Simulation summary

[LDA] ZnCu2Hf in Fm-3m: volume of the conventional unit cell = 217.9 Å³, number of formula units Z = 4